When fcc Ag is calculated with PBE, the unit cell volume (4 atoms) is 71.34 Å³.

When Ir<sub>23</sub>Nd<sub>4</sub>La<sub>6</sub> (space group C2/m) is calculated with r2SCAN, the unit cell volume (Z = 4) is 2475 Å³.

We ran r2SCAN+SOC on YAu2Si2 (space group I4/mmm) and found that its unit cell volume (Z = 2) is 182.8 Å³.

When Pb<sub>2</sub>CaSrSe<sub>4</sub> (space group Imma) is calculated with MACE-MPA-0 (machine-learned potential), the unit cell volume is 953.7 Å³ and the number of formula units Z is 4.

When SrCuInSe3 (space group Cmcm) is calculated with PET-OMat-S (machine-learned potential), the unit cell volume is 577.9 Å³ and the number of formula units Z is 4.

When AlPt<sub>2</sub>Ca<sub>3</sub> (space group Fd-3m) is calculated with r2SCAN, the unit cell volume is 2133 Å³ and the number of atoms in the cell is 96.

We ran r2SCAN+rVV10 on NiSr<sub>2</sub>Si<sub>3</sub> (space group Pmm2) and found that its unit cell volume is 131.7 Å³ and its number of atoms in the cell is 6.

We ran PET-OMAD-S (machine-learned potential) on Pb<sub>3</sub>TlCs<sub>2</sub>I<sub>9</sub> (space group P-3m1) and found that its unit cell volume is 725.3 Å³ and its number of atoms in the cell is 15.

When SbGaO<sub>3</sub> (space group Pnma) is calculated with PBEsol, the unit cell volume (Z = 4) is 226.8 Å³.

We ran r2SCAN+U on SrLaFe3O7 (space group Cmm2) and found that its unit cell volume is 707.0 Å³ and its number of formula units Z is 4.

When InNi<sub>2</sub>Ge (space group Pmmn) is calculated with r2SCAN, the unit cell volume (Z = 2) is 122.5 Å³ and the volume per atom is 15.31 Å³.

When W<sub>2</sub>K<sub>2</sub>O<sub>7</sub> (space group P2<sub>1</sub>/c) is calculated with MACE-MPA-0 (machine-learned potential) (remark: doubtful), the unit cell volume is 341.8 Å³ and the number of formula units Z is 2.

We ran r2SCAN on Fe4GaBi (space group P-62m) and found that its unit cell volume is 299.3 Å³ and its number of atoms in the cell is 18.

We ran r2SCAN+rVV10 on Rb3ThNp3Se8 (space group C2/m) and found that its unit cell volume is 1039 Å³ and its number of atoms in the cell is 30.

When PbCdS<sub>2</sub> (space group P4/mmm) is calculated with LAK, the unit cell volume (4 atoms) is 99.92 Å³.

When In<sub>2</sub>SnTi<sub>5</sub>O<sub>2</sub> (space group I4/mmm) is calculated with MACE-MPA-0 (machine-learned potential), the unit cell volume (20 atoms) is 318.1 Å³.